Calculations on AgC4PN4F2 (Pbcm) with DFT (r2SCAN) yield a B0 of 11 GPa.

Calculations on Ag3GeSe2S2 (C2) with DFT (r2SCAN) yield an average on-site IFC (Ag) of 54 N/m, an average on-site IFC (Ge) of 191 N/m, an average on-site IFC (Se) of 111 N/m and an average on-site IFC (S) of 123 N/m.

Calculations on ZnSn2O3 (C2/m) with DFT (r2SCAN) yield a volume per atom of 16.7 Å³ per atom.

Calculations on AlAuPd (P-1) with DFT (r2SCAN) yield a Bader volume averaged over Pd sites of 18.9 Å3, a Bader volume averaged over Au sites of 21.1 Å3 and a Bader volume averaged over Al sites of 6.5 Å3.

With DD-RSH-CAM, we obtain for the O vacancy (VO) in cation-ordered rock-salt NbLi3O4 (24g site at (0.12, 0.12, 0.64)) (remark: further charges may be stable) a zero-phonon line for hole capture in charge state +1 of 4.52 eV, a Franck-Condon shift dFC for capture of a hole by a center of charge +1 of 1.35 eV, a ⟨ħω⟩ (h⁺ capture, initial q = +1) of 71 meV, a lower bound on the HR factor for hole capture at charge +1 of 18.9, a classical NMP hole-capture barrier (initial charge state +1) of 1.86 eV and a peak photon energy emitted if hole capture by the +1 charge state is radiative of 3.17 eV.

Calculations on SnZnAg2STe3 (Cm) (+1% equibiaxial strain in (001)) with PBE0 yield a calculated minimum vertical band gap of 1.050 eV.

With DFT (r2SCAN), we obtain for a (10-2) slab of CuBaSi2P3 (P21/m) (top layer BaCu, then Si2P) an unoccupied surface-state depth (Ec − Ess) of 0.12 eV and a directionally averaged tensile surface stress of 0.6 N/m.

Calculations on interstitial Hf (Hf_i) in Hf2ON2 (P1) with hybrid DFT (HSE06) (remark: further charges may be stable) yield an E(4+/3+) - E_VBM of 1.73 eV, an E_CBM - E(4+/3+) of 1.43 eV, an E(3+/2+) - E_VBM of 1.98 eV, an E_CBM - E(3+/2+) of 1.17 eV, an E(2+/+) - E_VBM of 2.66 eV and an E_CBM - E(2+/+) of 0.50 eV.

Calculations on full-Heusler Ga2RhLi with DFT (r2SCAN) yield a Bader volume averaged over Li sites of 3.1 Å3, a Bader volume averaged over Rh sites of 20.6 Å3 and a Bader volume averaged over Ga sites of 15.3 Å3.

Calculations on Y4As3Se (I4/mmm) with DFT (r2SCAN) yield a B0 of 83 GPa.

Calculations on HgGa2 (P-3m1) with r2SCAN+rVV10, from the Fermi surface yield an average plasma frequency of 9.44 eV.

Calculations on AmFeLaKO6 (F-43m) with r2SCAN+U yield a net magnetization of 0.90 Bohr magnetons per atom.

Calculations on SnPbRb2O4 (Pmn21) with DFT (r2SCAN) yield an energy above the hull (EAH) of 77 meV/atom, an E_coh of 3.92 eV atom⁻¹, a density ρ of 5.33 g cm⁻³ and an E_form (SOC) of -1.524 eV atom⁻¹.

Calculations on Ga2Au2LaSr (P-3m1) with PBEsol+SOC yield an electronic density of states near the Fermi level (within about 0.2 eV) of 0.786 states/eV per atom.

Calculations on Sn4Zn3Ba2Ge (P-4m2) with DFT (r2SCAN) yield a DOS(EF) (with SOC) of 0.26 per eV per atom.

With r2SCAN+rVV10, we obtain for SnNi2Tb2 (P4/mbm) a density ρ of 9.46 g cm⁻³, a decomposition energy ΔEd (compound minus competing phases) of 23 meV/atom and a DOS at the Fermi level of 0.55 per eV per atom.